CrMnSb2O8 [Cmmm], +1.5% shear, axes [010] and [100] by DFT-HSE06 => calculated band gap 1.98 eV
Pd12AlBi3 [P4/mmm] by DFT-r2SCAN => states at Fermi level with spin-orbit coupling 0.48 per eV per atom
Ca2Sb2O2Se3 [C2/m], (001) facet, terminated by half a layer of Se, with Sb beneath by DFT-r2SCAN => surface energy 0.25 J/m²
Ag4ZnIn2 [C2/m] by DFT-r2SCAN => field gradient Vzz (Zn) -5.20 ×10²¹ V/m², field gradient's asymmetry (Zn) 0.94, quadrupole coupling size (Zn) 15.3 MHz, highest NQR line (Zn) 4.09 MHz, field gradient Vzz (In) 12.0 ×10²¹ V/m², field gradient's asymmetry (In) 0.52
Pt8NiPd [P4/m] by DFT-r2SCAN (remark: doubtful: the run may have ended in a false, metastable or unconverged electronic or spin state) => lowest optical phonon at the zone centre (negative if imaginary) -212.1 cm⁻¹
AgFe2Br8 [C2/m] by r2SCAN+U+rVV10 => magnetic moment 0.00 μB per atom
InP, v_In–P_In by DFT-HSE06 (remark: P_In–v_In(+1) can rearrange into a lower defect; P_In–v_In can rearrange into a lower defect; another spin is within 0.1 eV) => net spin moment (charge +1) 0 μB
Sc2Pd [Fd-3m] by r2SCAN+rVV10 => spin polarisation of the current, negative for the minority spin 0.00 %, root-mean-square Fermi velocity 0.95 10⁵ m/s, lowest plasma frequency of any direction 0.90 eV, resistivity times mean free path 62.5 10⁻¹⁶ Ω m², resistivity times mean free path, along the best axis 62.5 10⁻¹⁶ Ω m², resistivity times mean free path, along the worst axis 62.5 10⁻¹⁶ Ω m²
LiPbP3O9 [P-1], at 300 K by DFT-r2SCAN => cubic forces at classical thermal displacements percent of harmonic 13
CaZrO3/NaTa0.75Nb0.25O3 on BaTiO3(001) by a dielectric-dependent hybrid+SOC (remark: this method failed a lab check: barrier for electrons) => electron barrier from the first layer into the second -2.141 eV
Sc2SiSe [R-3m] by DFT-r2SCAN => bulk modulus 79 GPa
TlNi2S3 [P-3m1] by DFT-r2SCAN => mean Bader charge (Tl) 0.58 e, mean Bader charge (Ni) 0.58 e, mean Bader charge (S) -0.58 e
Rb2ZrBr8 [C2/m] by r2SCAN+rVV10 shifted to the HSE06 gap => refractive index at 589 nm (along b) 1.78, refractive index at 589 nm (at 54° from c) 1.78, refractive index at 589 nm (at 22° from a) 2.44
K2LiAlP2 [Ibam] by the study of doping limits (r2SCAN, against HSE06's band edges) => n-type doping limit below the conduction-band bottom 0.40 eV, p-type doping limit above the valence-band top -0.01 eV
BaNi2(AsO4)2 [R-3] by r2SCAN+U => free path beyond which half of the heat is carried at 300 K by the Boltzmann equation in r2SCAN+U 16.9 nm, share of the heat-carrying phonons' scattering that is by four-phonon collisions at 300 K by the Boltzmann equation in r2SCAN+U 9.4 %
Hf3Pd12Zn [P4/mmm] by DFT-r2SCAN => elastic constant (C11) 262 GPa, elastic constant (C12) 145 GPa, elastic constant (C13) 149 GPa, elastic constant (C33) 247 GPa, elastic constant (C44) 103 GPa, elastic constant (C66) 99.4 GPa